Calculated properties

## SrSb2 [P21/m]
r2SCAN+SOC results
remark: The undoped crystal's own electrons and holes change the coefficient by 10 μV/K or more up to 10¹⁹ per cm³ at 300 K, up to 10²⁰ at 600 K and up to 10²⁰ at 900 K, and the second set's often at heavier doping and lower temperature too. Those values, of which some even have their sign reversed, hang on the gap, and on giving electrons and holes the same relaxation time. r2SCAN usually makes a gap too narrow. HSE06 gives these bands a gap of 0.07 eV
smallest eigenvalue of the σ/τ tensor at zero doping and 300 K: 0.49 ×10¹⁸ per Ω m s
smallest eigenvalue of the σ/τ tensor at zero doping and 600 K: 2.3 ×10¹⁸ per Ω m s
smallest eigenvalue of the σ/τ tensor at zero doping and 900 K: 5.3 ×10¹⁸ per Ω m s

## RhAsO4 [I41md]
HSE06+SOC results
undoped conductivity σ along lattice vector a divided by scattering time τ at 900 K: 0.0015 ×10¹⁸ per Ω m s
intrinsic electrical conductivity in the c direction divided by the relaxation time at 900 K: 0.00072 ×10¹⁸ per Ω m s

## rock-salt SrPo
HSE06+SOC results
σ/τ (undoped, 900 K): 0.0016 ×10¹⁸ per Ω m s

## nevskite (BiSe) [P-3m1]
r2SCAN+SOC results
remark: The undoped crystal's own electrons and holes change the coefficient by 10 μV/K or more up to 10²⁰ per cm³ at 300 K, up to 10²⁰ at 600 K and up to 10²¹ at 900 K, and the second set's often at heavier doping and lower temperature too. Those values, of which some even have their sign reversed, hang on the overlap, and on giving electrons and holes the same relaxation time. r2SCAN can close a real gap. HSE06 gives these bands no gap
undoped conductivity σ along lattice vector a divided by scattering time τ at 300 K: 10 ×10¹⁸ per Ω m s
undoped conductivity σ along lattice vector a divided by scattering time τ at 600 K: 17 ×10¹⁸ per Ω m s
undoped conductivity σ along lattice vector a divided by scattering time τ at 900 K: 23 ×10¹⁸ per Ω m s
intrinsic electrical conductivity in the c direction divided by the relaxation time at 300 K: 0.93 ×10¹⁸ per Ω m s
intrinsic electrical conductivity in the c direction divided by the relaxation time at 600 K: 1.6 ×10¹⁸ per Ω m s
intrinsic electrical conductivity in the c direction divided by the relaxation time at 900 K: 3.2 ×10¹⁸ per Ω m s

## SrBiCuSe3 [P21/m]
r2SCAN+SOC results
remark: The undoped crystal's own electrons and holes change the coefficient by 10 μV/K or more up to 10¹⁸ per cm³ at 300 K, up to 10¹⁹ at 600 K and up to 10²⁰ at 900 K, and the second set's often at heavier doping and lower temperature too. Those values, of which some even have their sign reversed, hang on the gap, and on giving electrons and holes the same relaxation time. r2SCAN usually makes a gap too narrow. HSE06 gives these bands a gap of 0.93 eV
electrical conductivity per relaxation time σ/τ of the undoped material in its most conductive direction at 300 K: 0.018 ×10¹⁸ per Ω m s
electrical conductivity per relaxation time σ/τ of the undoped material in its most conductive direction at 600 K: 1.0 ×10¹⁸ per Ω m s
electrical conductivity per relaxation time σ/τ of the undoped material in its most conductive direction at 900 K: 4.1 ×10¹⁸ per Ω m s
σ/τ (no doping, second principal direction, T = 300 K): 0.0045 ×10¹⁸ per Ω m s
σ/τ (no doping, second principal direction, T = 600 K): 0.23 ×10¹⁸ per Ω m s
σ/τ (no doping, second principal direction, T = 900 K): 0.85 ×10¹⁸ per Ω m s

## ZnO [R3m]
r2SCAN+SOC results
remark: The undoped crystal's own electrons and holes change the coefficient by 10 μV/K or more up to 10¹⁸ per cm³ at 900 K, and the second set's often at heavier doping and lower temperature too. Those values hang on the gap, and on giving electrons and holes the same relaxation time. r2SCAN usually makes a gap too narrow. HSE06 gives these bands a gap of 2.47 eV
undoped conductivity σ along lattice vector a divided by scattering time τ at 900 K: 0.0063 ×10¹⁸ per Ω m s
intrinsic electrical conductivity in the c direction divided by the relaxation time at 900 K: 0.0062 ×10¹⁸ per Ω m s

## In3GeO6 [Cmc21]
HSE06+SOC results
σ/τ (undoped, 300 K): 220 ×10¹⁸ per Ω m s
σ/τ (undoped, 600 K): 220 ×10¹⁸ per Ω m s
σ/τ (undoped, 900 K): 220 ×10¹⁸ per Ω m s

## Bi2O2S [P-3m1]
HSE06+SOC results
σ/τ (undoped, 900 K): 0.00013 ×10¹⁸ per Ω m s

## MgBeSi2As4 [I-4]
HSE06+SOC results
σ/τ (undoped, 900 K): 0.00019 ×10¹⁸ per Ω m s

## GeAs2Te4 [R-3m]
r2SCAN+SOC results
remark: The undoped crystal's own electrons and holes change the coefficient by 10 μV/K or more up to 10¹⁸ per cm³ at 300 K, up to 10¹⁹ at 600 K and up to 10²⁰ at 900 K, and the second set's often at heavier doping and lower temperature too. Those values, of which some even have their sign reversed, hang on the gap, and on giving electrons and holes the same relaxation time. r2SCAN usually makes a gap too narrow. HSE06 gives these bands a gap of 0.31 eV
σ/τ (undoped, 300 K): 0.31 ×10¹⁸ per Ω m s
σ/τ (undoped, 600 K): 3.2 ×10¹⁸ per Ω m s
σ/τ (undoped, 900 K): 9.9 ×10¹⁸ per Ω m s

## Ta2PdSe2S4 [C2/m]
HSE06+SOC results
electrical conductivity per relaxation time σ/τ of the undoped material in its most conductive direction at 300 K: 93 ×10¹⁸ per Ω m s
electrical conductivity per relaxation time σ/τ of the undoped material in its most conductive direction at 600 K: 110 ×10¹⁸ per Ω m s
electrical conductivity per relaxation time σ/τ of the undoped material in its most conductive direction at 900 K: 120 ×10¹⁸ per Ω m s
σ/τ (no doping, second principal direction, T = 300 K): 12 ×10¹⁸ per Ω m s
σ/τ (no doping, second principal direction, T = 600 K): 13 ×10¹⁸ per Ω m s
σ/τ (no doping, second principal direction, T = 900 K): 15 ×10¹⁸ per Ω m s

## BaLaAuTeSe2 [Cmcm]
HSE06+SOC results
σ/τ (undoped, 900 K): 0.00025 ×10¹⁸ per Ω m s

## NdAgPb [P63mc]
DFT-HSE06 results
σ/τ (undoped, 300 K): 59 ×10¹⁸ per Ω m s
σ/τ (undoped, 600 K): 59 ×10¹⁸ per Ω m s
σ/τ (undoped, 900 K): 60 ×10¹⁸ per Ω m s

## BiGeTe3 [P-31m]
HSE06+SOC results
σ/τ (undoped, 300 K): 0.074 ×10¹⁸ per Ω m s
σ/τ (undoped, 600 K): 0.52 ×10¹⁸ per Ω m s
σ/τ (undoped, 900 K): 1.5 ×10¹⁸ per Ω m s

## AgIn3Sb2Te2 [P-4m2]
r2SCAN+SOC results
remark: The undoped crystal's own electrons and holes change the coefficient by 10 μV/K or more up to 10¹⁹ per cm³ at 300 K, up to 10¹⁹ at 600 K and up to 10²⁰ at 900 K, and the second set's often at heavier doping and lower temperature too. Those values, of which some even have their sign reversed, hang on the gap, and on giving electrons and holes the same relaxation time. r2SCAN usually makes a gap too narrow. HSE06 gives these bands a gap of 0.27 eV
undoped conductivity σ along lattice vector a divided by scattering time τ at 300 K: 0.35 ×10¹⁸ per Ω m s
undoped conductivity σ along lattice vector a divided by scattering time τ at 600 K: 1.0 ×10¹⁸ per Ω m s
undoped conductivity σ along lattice vector a divided by scattering time τ at 900 K: 2.1 ×10¹⁸ per Ω m s
intrinsic electrical conductivity in the c direction divided by the relaxation time at 300 K: 0.28 ×10¹⁸ per Ω m s
intrinsic electrical conductivity in the c direction divided by the relaxation time at 600 K: 0.90 ×10¹⁸ per Ω m s
intrinsic electrical conductivity in the c direction divided by the relaxation time at 900 K: 1.8 ×10¹⁸ per Ω m s

## Ga3AsSe3 [Cm]
HSE06+SOC results
σ/τ (undoped, 900 K): 0.0024 ×10¹⁸ per Ω m s

## BaRu2Ge2 [Fddd]
r2SCAN+SOC results
remark: The undoped crystal's own electrons and holes change the coefficient by 10 μV/K or more up to 10²¹ per cm³ at 300 K, up to 10²¹ at 600 K and up to 10²¹ at 900 K, and the second set's often at heavier doping and lower temperature too. Those values hang on the overlap, and on giving electrons and holes the same relaxation time. HSE06 gives these bands no gap
intrinsic electrical conductivity in the c direction divided by the relaxation time at 300 K: 30 ×10¹⁸ per Ω m s
intrinsic electrical conductivity in the c direction divided by the relaxation time at 600 K: 35 ×10¹⁸ per Ω m s
intrinsic electrical conductivity in the c direction divided by the relaxation time at 900 K: 41 ×10¹⁸ per Ω m s

## Ba3LaIrO6 [R-3c]
r2SCAN+SOC results
remark: The holes are so heavy that they may hop rather than move in bands, which the calculation assumes
σ/τ (undoped, 900 K): 0.00033 ×10¹⁸ per Ω m s

## Al3AsTe3 [Cm]
r2SCAN+SOC results
remark: The undoped crystal's own electrons and holes change the coefficient by 10 μV/K or more up to 10¹⁹ per cm³ at 900 K, and the second set's often at heavier doping and lower temperature too. Those values hang on the gap, and on giving electrons and holes the same relaxation time. r2SCAN usually makes a gap too narrow. HSE06 gives these bands a gap of 1.13 eV
σ/τ (undoped, 600 K): 0.0034 ×10¹⁸ per Ω m s
σ/τ (undoped, 900 K): 0.089 ×10¹⁸ per Ω m s

## BaAg2GeSe2S2 [C2]
r2SCAN+SOC results
remark: The undoped crystal's own electrons and holes change the coefficient by 10 μV/K or more up to 10¹⁸ per cm³ at 900 K, and the second set's often at heavier doping and lower temperature too. Those values hang on the gap, and on giving electrons and holes the same relaxation time. r2SCAN usually makes a gap too narrow. HSE06 gives these bands a gap of 1.29 eV
σ/τ (undoped, 600 K): 0.0020 ×10¹⁸ per Ω m s
σ/τ (undoped, 900 K): 0.044 ×10¹⁸ per Ω m s

## HfTe5 [Cmcm]
HSE06+SOC results
σ/τ (undoped, 300 K): 0.86 ×10¹⁸ per Ω m s
σ/τ (undoped, 600 K): 5.0 ×10¹⁸ per Ω m s
σ/τ (undoped, 900 K): 13 ×10¹⁸ per Ω m s

## DySb [Fm-3m]
r2SCAN+SOC results
remark: The undoped crystal's own electrons and holes change the coefficient by 10 μV/K or more up to 10²¹ per cm³ at 300 K, up to 10²¹ at 600 K and up to 10²¹ at 900 K, and the second set's often at heavier doping and lower temperature too. Those values, of which some even have their sign reversed, hang on the overlap, and on giving electrons and holes the same relaxation time. r2SCAN can close a real gap. In the DFT code and without spin-orbit coupling, HSE06 gives these bands no gap
σ/τ (undoped, 300 K): 110 ×10¹⁸ per Ω m s
σ/τ (undoped, 600 K): 110 ×10¹⁸ per Ω m s
σ/τ (undoped, 900 K): 120 ×10¹⁸ per Ω m s

## BeAs2 [C2/c]
r2SCAN+SOC results
remark: The undoped crystal's own electrons and holes change the coefficient by 10 μV/K or more up to 10¹⁸ per cm³ at 600 K and up to 10¹⁹ at 900 K, and the second set's often at heavier doping and lower temperature too. Those values hang on the gap, and on giving electrons and holes the same relaxation time. r2SCAN usually makes a gap too narrow. HSE06 gives these bands a gap of 0.92 eV
σ/τ (undoped, 300 K): 4.5e-05 ×10¹⁸ per Ω m s
σ/τ (undoped, 600 K): 0.029 ×10¹⁸ per Ω m s
σ/τ (undoped, 900 K): 0.35 ×10¹⁸ per Ω m s

## Ge3SeS2 [P21/m]
HSE06+SOC results
electrical conductivity per relaxation time σ/τ of the undoped material in its most conductive direction at 600 K: 0.0015 ×10¹⁸ per Ω m s
electrical conductivity per relaxation time σ/τ of the undoped material in its most conductive direction at 900 K: 0.046 ×10¹⁸ per Ω m s
σ/τ (no doping, second principal direction, T = 600 K): 0.0014 ×10¹⁸ per Ω m s
σ/τ (no doping, second principal direction, T = 900 K): 0.045 ×10¹⁸ per Ω m s
smallest eigenvalue of the σ/τ tensor at zero doping and 600 K: 0.00042 ×10¹⁸ per Ω m s
smallest eigenvalue of the σ/τ tensor at zero doping and 900 K: 0.014 ×10¹⁸ per Ω m s

## Pt9Cu3B5 [P-62m]
HSE06+SOC results
undoped conductivity σ along lattice vector a divided by scattering time τ at 300 K: 74 ×10¹⁸ per Ω m s
undoped conductivity σ along lattice vector a divided by scattering time τ at 600 K: 74 ×10¹⁸ per Ω m s
undoped conductivity σ along lattice vector a divided by scattering time τ at 900 K: 75 ×10¹⁸ per Ω m s
intrinsic electrical conductivity in the c direction divided by the relaxation time at 300 K: 490 ×10¹⁸ per Ω m s
intrinsic electrical conductivity in the c direction divided by the relaxation time at 600 K: 500 ×10¹⁸ per Ω m s
intrinsic electrical conductivity in the c direction divided by the relaxation time at 900 K: 500 ×10¹⁸ per Ω m s

## Lu2MgGe2 [P4/mbm]
r2SCAN+SOC results
remark: The undoped crystal's own electrons and holes change the coefficient by 10 μV/K or more up to 10²¹ per cm³ at 300 K, up to 10²¹ at 600 K and up to 10²¹ at 900 K, and the second set's often at heavier doping and lower temperature too. Those values hang on the overlap, and on giving electrons and holes the same relaxation time. r2SCAN can close a real gap. HSE06 gives these bands no gap
σ/τ (undoped, 300 K): 170 ×10¹⁸ per Ω m s
σ/τ (undoped, 600 K): 170 ×10¹⁸ per Ω m s
σ/τ (undoped, 900 K): 170 ×10¹⁸ per Ω m s

## Sb4Se3S3 [P21/m]
r2SCAN+SOC results
remark: The undoped crystal's own electrons and holes change the coefficient by 10 μV/K or more up to 10¹⁸ per cm³ at 900 K, and the second set's often at heavier doping and lower temperature too. Those values hang on the gap, and on giving electrons and holes the same relaxation time. r2SCAN usually makes a gap too narrow. HSE06 gives these bands a gap of 1.47 eV
electrical conductivity per relaxation time σ/τ of the undoped material in its most conductive direction at 600 K: 0.00031 ×10¹⁸ per Ω m s
electrical conductivity per relaxation time σ/τ of the undoped material in its most conductive direction at 900 K: 0.022 ×10¹⁸ per Ω m s
σ/τ (no doping, second principal direction, T = 600 K): 8.2e-05 ×10¹⁸ per Ω m s
σ/τ (no doping, second principal direction, T = 900 K): 0.0052 ×10¹⁸ per Ω m s
smallest eigenvalue of the σ/τ tensor at zero doping and 600 K: 3.5e-05 ×10¹⁸ per Ω m s
smallest eigenvalue of the σ/τ tensor at zero doping and 900 K: 0.0021 ×10¹⁸ per Ω m s

## AuPS4 [P-1]
r2SCAN+SOC results
remark: The undoped crystal's own electrons and holes change the coefficient by 10 μV/K or more up to 10¹⁸ per cm³ at 900 K, and the second set's often at heavier doping and lower temperature too. Those values hang on the gap, and on giving electrons and holes the same relaxation time. r2SCAN usually makes a gap too narrow. HSE06 gives these bands a gap of 1.90 eV
electrical conductivity per relaxation time σ/τ of the undoped material in its most conductive direction at 600 K: 0.00010 ×10¹⁸ per Ω m s
electrical conductivity per relaxation time σ/τ of the undoped material in its most conductive direction at 900 K: 0.0079 ×10¹⁸ per Ω m s
σ/τ (no doping, second principal direction, T = 600 K): 5.6e-05 ×10¹⁸ per Ω m s
σ/τ (no doping, second principal direction, T = 900 K): 0.0045 ×10¹⁸ per Ω m s
smallest eigenvalue of the σ/τ tensor at zero doping and 600 K: 2.4e-05 ×10¹⁸ per Ω m s
smallest eigenvalue of the σ/τ tensor at zero doping and 900 K: 0.0021 ×10¹⁸ per Ω m s

## tetragonal WO3 [P4/ncc]
r2SCAN+SOC results
remark: The undoped crystal's own electrons and holes change the coefficient by 10 μV/K or more up to 10¹⁸ per cm³ at 900 K, and the second set's often at heavier doping and lower temperature too. Those values hang on the gap, and on giving electrons and holes the same relaxation time. r2SCAN usually makes a gap too narrow. HSE06 gives these bands a gap of 2.33 eV
undoped conductivity σ along lattice vector a divided by scattering time τ at 900 K: 0.0068 ×10¹⁸ per Ω m s
intrinsic electrical conductivity in the c direction divided by the relaxation time at 900 K: 0.00080 ×10¹⁸ per Ω m s

## ZnInF3 [Cmcm]
HSE06+SOC results
undoped conductivity σ along lattice vector a divided by scattering time τ at 600 K: 0.33 ×10¹⁸ per Ω m s
undoped conductivity σ along lattice vector a divided by scattering time τ at 900 K: 4.6 ×10¹⁸ per Ω m s
b-axis electrical conductivity per relaxation time σ/τ of the undoped material at 600 K: 0.0014 ×10¹⁸ per Ω m s
b-axis electrical conductivity per relaxation time σ/τ of the undoped material at 900 K: 0.015 ×10¹⁸ per Ω m s
intrinsic electrical conductivity in the c direction divided by the relaxation time at 600 K: 0.0036 ×10¹⁸ per Ω m s
intrinsic electrical conductivity in the c direction divided by the relaxation time at 900 K: 0.045 ×10¹⁸ per Ω m s

## WMoSe4 [P-6m2]
r2SCAN+SOC results
remark: The undoped crystal's own electrons and holes change the coefficient by 10 μV/K or more up to 10¹⁸ per cm³ at 900 K, and the second set's often at heavier doping and lower temperature too. Those values hang on the gap, and on giving electrons and holes the same relaxation time. r2SCAN usually makes a gap too narrow. HSE06 gives these bands a gap of 1.27 eV
undoped conductivity σ along lattice vector a divided by scattering time τ at 600 K: 0.00093 ×10¹⁸ per Ω m s
undoped conductivity σ along lattice vector a divided by scattering time τ at 900 K: 0.041 ×10¹⁸ per Ω m s
intrinsic electrical conductivity in the c direction divided by the relaxation time at 600 K: 0.00040 ×10¹⁸ per Ω m s
intrinsic electrical conductivity in the c direction divided by the relaxation time at 900 K: 0.015 ×10¹⁸ per Ω m s

## PtSnSe4 [C2/m]
HSE06+SOC results
σ/τ (undoped, 600 K): 0.00042 ×10¹⁸ per Ω m s
σ/τ (undoped, 900 K): 0.020 ×10¹⁸ per Ω m s